Calculated properties

We ran r2SCAN on Pd2Ag5 (space group C2/c) and found that its mean Bader charge (Pd) is -0.19 e and its mean Bader charge (Ag) is 0.07 e.
When LaZn4Si3 (space group P4/mmm) is calculated with r2SCAN, the shear modulus is 50.5 GPa, the Young's modulus is 127 GPa, the Poisson ratio is 0.26, the density is 5.62 g/cm³, the hydrostatic bulk modulus is 86.6 GPa and the universal anisotropy index is 0.71.
When Cs2NpF8 (space group I4/mmm) is calculated with r2SCAN, the sizes of spin moments (with spin-orbit coupling, Np) is 0.85 μB and the net spin moment (with spin-orbit coupling) is 0.90 μB per formula unit.
When zinc-blende ZnTe(100)/SiC(100) (F-43m), fit 2 is calculated with r2SCAN+rVV10, the shortest distance across is 1.90 Å.
When RaTl2Po2 (space group R-3m) is calculated with HSE06+D3, the calculated band gap is 1.09 eV.
We ran HSE06 + spin-orbit coupling on holes in Hf2TiPt4Sb4 (space group I-42m) and found that its highest power factor over relaxation time (300 K) is 14 ×10¹⁰ W/(m K² s), its highest power factor over relaxation time (600 K) is 33 ×10¹⁰ W/(m K² s) and its highest power factor over relaxation time (900 K) is 48 ×10¹⁰ W/(m K² s).
We ran r2SCAN on AuO (space group C2/c) (for T = 300 K) and found that its cubic forces at classical thermal displacements percent of harmonic is 15, its four phonon percent of heat carrying phonons scattering is 8 and its tunnelling percent of conductivity is 1.
When Ba4AgSe3 (space group Pmmm) is calculated with HSE06, the calculated band gap is 0.00 eV.
When SrLa2MgIr (space group P4/mmm) is calculated with r2SCAN, the interband ε2 (0.5 eV) is 46, the interband ε2 (0.75 eV) is 35, the interband ε2 (1 eV) is 26, the interband ε2 (1.25 eV) is 25, the interband ε2 (1.5 eV) is 18 and the interband ε2 (2 eV) is 15.
When TiMnRu2 (space group P4/mmm) is calculated with r2SCAN, the states at the Fermi level is 0.65 per eV per atom.
We ran PBE0 on Hf on La's site next to interstitial H in hexagonal La2O3 (space group P-3m1) and found that its binding energy (positive if they attract) (Hf_La(+1) + H_i(+1) → Hf_La–H_i(+2)) is 0.42 eV and its binding energy (positive if they attract) (Hf_La(+1) + H_i(-1) → Hf_La–H_i(0)) is 0.37 eV.
When DyNi2B2C (space group I4/mmm) is calculated with r2SCAN, the elastic constant (C11) is 306 GPa, the elastic constant (C12) is 150 GPa, the elastic constant (C13) is 146 GPa, the elastic constant (C33) is 280 GPa, the elastic constant (C44) is 65.9 GPa and the elastic constant (C66) is 142 GPa.
When C12H20OS4 (space group P-1) is calculated with r2SCAN+rVV10 shifted to the HSE06 gap, the refractive index at long wavelengths is 1.78, the electronic permittivity is 3.15, the refractive index at 589 nm is 1.81, the birefringence at long wavelengths is 0.184, the birefringence at 589 nm is 0.207 and the Abbe number is 34.
When tetragonal molybdenum monoboride (biaxially strained by -0.8% in the (100) plane) is calculated with MACE-MPA-0 (machine-learned potential), the lowest optical phonon at the zone centre (negative if imaginary) is 148.5 cm⁻¹.
We ran r2SCAN with HSE06 band edges on a Zn_i center in ordered Mg0.75Zn0.25O (space group Pmmm) (under the most favorable growth conditions for the defect) (remark: further charges may be stable) and found that its formation energy with Fermi level at valence band top (charge +2) is -0.10 eV, its formation energy with Fermi level at valence band top (charge +1) is 3.90 eV and its formation energy with Fermi level at valence band top (charge 0) is 8.20 eV.
We ran r2SCAN+rVV10 on C10H10F2O6 (space group P-1) and found that its energy above hull is 267 meV/atom, its cohesive energy is 4.86 eV/atom and its density is 1.73 g/cm³.